Computed values

r²SCAN gives thallium metaperiodate (space group I41/a) an energy above hull of 140 meV/atom, a cohesive energy of 2.81 eV/atom, a density of 5.93 g/cm³ and a formation energy with spin-orbit coupling of -0.318 eV/atom.

r²SCAN predicts that Ag2TeF6 (space group P42/mnm) has an energy above hull of 91 meV/atom, a cohesive energy of 3.17 eV/atom, a density of 4.92 g/cm³ and a formation energy with spin-orbit coupling of -1.681 eV/atom.

r2SCAN+rVV10 predicts that gallium iodide (Ga2I3) (space group P21/c) has an energy above hull of 9 meV/atom, a cohesive energy of 2.52 eV/atom, a density of 4.70 g/cm³ and a formation energy with spin-orbit coupling of -0.427 eV/atom.

r²SCAN predicts that Li2TbSbSe4 (space group P2/m) (remark: 4f levels left out) has an energy above hull of 12 meV/atom, a density of 5.43 g/cm³ and a formation energy with spin-orbit coupling of -1.321 eV/atom.

r²SCAN gives magnesium manganese gallium nitride (Mg2MnGaN4) (space group Pmn21) an energy above hull of 135 meV/atom, a cohesive energy of 4.23 eV/atom and a density of 4.08 g/cm³.

r2SCAN+rVV10 gives Tl2HgCl2 (space group Cmcm) an energy above hull of 62 meV/atom, a cohesive energy of 2.52 eV/atom, a density of 7.96 g/cm³ and a formation energy with spin-orbit coupling of -0.830 eV/atom.

r2SCAN+rVV10 gives C11H12Cl2N2S2 (space group Fdd2) an energy above hull of 206 meV/atom, a cohesive energy of 4.65 eV/atom and a density of 1.60 g/cm³.

r2SCAN+rVV10 gives C20H15BrO3S (space group P21) an energy above hull of 237 meV/atom, a cohesive energy of 5.15 eV/atom and a density of 1.67 g/cm³.

r2SCAN+rVV10 gives GaBrCl (space group C2/m) an energy above hull of 13 meV/atom, a cohesive energy of 2.99 eV/atom and a density of 3.55 g/cm³.

r²SCAN gives Pu3MgAu4 intermetallic (space group Pmmm) an energy above hull of 13 meV/atom, a cohesive energy of 3.75 eV/atom, a density of 14.4 g/cm³ and a formation energy with spin-orbit coupling of -0.593 eV/atom.

r2SCAN+rVV10 gives C20H32Cl2MnN4O12 (space group P-1) an energy above hull of 245 meV/atom, a cohesive energy of 4.51 eV/atom and a density of 1.64 g/cm³.

r²SCAN predicts that Cs2Co3(N3)8 (space group P21/c) has an energy above hull of 349 meV/atom, a cohesive energy of 4.21 eV/atom and a density of 2.83 g/cm³.

r2SCAN+rVV10 predicts that PbLa2Br8 (space group C2/m) has an energy above hull of 45 meV/atom, a cohesive energy of 4.04 eV/atom, a density of 5.18 g/cm³ and a formation energy with spin-orbit coupling of -1.888 eV/atom.

r2SCAN+rVV10 gives lead mercury bromide (PbHg3Br8) (space group C2/m) an energy above hull of 32 meV/atom, a cohesive energy of 2.07 eV/atom, a density of 6.29 g/cm³ and a formation energy with spin-orbit coupling of -0.609 eV/atom.

r²SCAN gives SrYAgS3 (space group C2/m) an energy above hull of 4 meV/atom, a cohesive energy of 4.82 eV/atom and a density of 4.52 g/cm³.

r2SCAN+U+rVV10 predicts that Rb2WBr2Cl4 (space group I4/mmm) has an energy above hull of 0.0 meV/atom and a density of 4.18 g/cm³.

r2SCAN+rVV10 predicts that magnesium indium gallium telluride (MgInGaTe4) (space group I-4) has an energy above hull of 0.0 meV/atom, a cohesive energy of 3.09 eV/atom, a density of 5.12 g/cm³ and a formation energy with spin-orbit coupling of -0.584 eV/atom.

r2SCAN+rVV10 gives gallium protactinium bromide (GaPaBr6) (space group C2/m) an energy above hull of 53 meV/atom, a cohesive energy of 3.66 eV/atom, a density of 4.63 g/cm³ and a formation energy with spin-orbit coupling of -1.326 eV/atom.

r2SCAN+U gives yttrium nickel titanium oxide (Y2NiTiO6) (space group R3) an energy above hull of 54 meV/atom and a density of 5.42 g/cm³.

r2SCAN+rVV10 predicts that potassium copper selenide (K3CuSe2) (space group R-3c) has an energy above hull of 8 meV/atom, a cohesive energy of 3.09 eV/atom and a density of 2.83 g/cm³.

As measured, ZrS2 (P-3m1) has a cohesive energy of 5.98 eV per atom (heats of formation) and a density of 3.82 g/cm³ (pycnometry). r²SCAN predicts that zirconium disulphide (space group C2/m) has an energy above hull of 55 meV/atom, a cohesive energy of 5.60 eV/atom and a density of 3.70 g/cm³.

As measured, LiInSe2 (orthorhombic, Pna21) has a density of 4.47 g/cm³. r²SCAN predicts that lithium selenoindate (space group R-3m) has an energy above hull of 65 meV/atom, a cohesive energy of 3.24 eV/atom and a density of 5.35 g/cm³.

r2SCAN+U gives silver copper fluoride (AgCu2F4) (space group C2/c) an energy above hull of 140 meV/atom and a density of 5.95 g/cm³.

r²SCAN predicts that K2IrCl5·H2O (space group Pnma) has an energy above hull of 0.0 meV/atom, a cohesive energy of 3.47 eV/atom, a density of 3.31 g/cm³ and a formation energy with spin-orbit coupling of -1.397 eV/atom.

r2SCAN+U+rVV10 predicts that francium iron chloride (Fr3Fe2Cl9) (space group P63/mmc) has an energy above hull of 0.0 meV/atom, a density of 4.42 g/cm³ and a formation energy with spin-orbit coupling of -1.666 eV/atom.

r²SCAN gives BaSrEuBiO6 (space group P-1) an energy above hull of 12 meV/atom, a cohesive energy of 4.99 eV/atom, a density of 7.17 g/cm³ and a formation energy with spin-orbit coupling of -2.422 eV/atom.

r2SCAN+rVV10 predicts that Rb2RuBr4Cl2 (space group C2/m) has an energy above hull of 33 meV/atom, a cohesive energy of 3.15 eV/atom and a density of 4.14 g/cm³.

r2SCAN+rVV10 gives Sr(HSeO3)2 (space group P-1) an energy above hull of 0.0 meV/atom, a cohesive energy of 4.13 eV/atom and a density of 3.87 g/cm³.

Experimentally, Sr3MgNb2O9 (P-3m1) has a density of 5.378 g/cm³ (hexagonal perovskite, ceramic, X-ray density). r²SCAN predicts that Sr3MgNb2O9 (space group P-3m1) has an energy above hull of 11 meV/atom, a cohesive energy of 6.24 eV/atom and a density of 5.32 g/cm³.

As measured, BaHgSnS4 (phase not stated) has a density of 4.96 g/cm³ (orthorhombic, experimental density). r2SCAN+rVV10 gives barium mercury tin sulfide (BaHgSnS4) (space group Pnn2) an energy above hull of 3 meV/atom, a cohesive energy of 3.72 eV/atom, a density of 4.98 g/cm³ and a formation energy with spin-orbit coupling of -1.047 eV/atom.

r2SCAN+U predicts that lithium strontium manganese chloride (Li2SrMnCl6) (space group R3) has an energy above hull of 45 meV/atom and a density of 2.67 g/cm³.

r2SCAN+rVV10 predicts that sodium osmium bromide (NaOsBr5) (space group C2/c) has an energy above hull of 60 meV/atom, a cohesive energy of 3.06 eV/atom, a density of 5.28 g/cm³ and a formation energy with spin-orbit coupling of -0.618 eV/atom.